Calculated properties

When trigonal Te4AsP3I4 (P3m1) is calculated with PET-OMat-S+D3(BJ) (machine-learned potential), the unit cell volume is 359.6 Å³ and the number of formula units Z is 1.
When hexagonal Mn2B (P6222) is calculated with r²SCAN, the unit cell volume (18 atoms) is 164.9 Å³.
When cubic NiRhCuAl (F-43m) is calculated with MACE-MPA-0 (machine-learned potential), the unit cell volume (16 atoms) is 203.6 Å³.
We ran r²SCAN on YCu3Pt4O12 (Im-3) and found that its unit cell volume (40 atoms) is 428.8 Å³.
When monoclinic SnGeOF2 (C2/m) is calculated with r2SCAN+rVV10, the unit cell volume (Z = 4) is 340.8 Å³.
We ran SCAN on NiAgCu2 (P-3m1) and found that its unit cell volume is 50.43 Å³ and its number of formula units Z is 1.
When Si6C5Ge (P31m) is calculated with DFT-LDA, the unit cell volume (12 atoms) is 139.6 Å³.
We ran r2SCAN+rVV10 on orthorhombic Sr3Bi2Te3 (Pmn21) and found that its unit cell volume (16 atoms) is 589.0 Å³.
We ran r²SCAN on tetragonal InMoN2 (P42/mmc) and found that its unit cell volume (Z = 2) is 129.5 Å³ and its volume per atom is 16.19 Å³.
When cubic HfTaF6 (Fm-3m) is calculated with SCAN+rVV10 (remark: doubtful: a missing or small moment may come from starting with too little spin, or none), the unit cell volume is 549.5 Å³ and the number of atoms in the cell is 32.
When orthorhombic Ti3N4 (Pnma) is calculated with r²SCAN, the unit cell volume (Z = 4) is 279.2 Å³ and the volume per atom is 9.973 Å³.
We ran r²SCAN on orthorhombic CsZrF5 (Imma) and found that its unit cell volume (Z = 4) is 560.3 Å³ and its volume per atom is 20.01 Å³.